Simulation summary

r2SCAN+rVV10 predicts that Al2Mo (Pmmn) has an average DOS within approximately ±0.2 eV of the Fermi level of 0.301 states/eV per atom.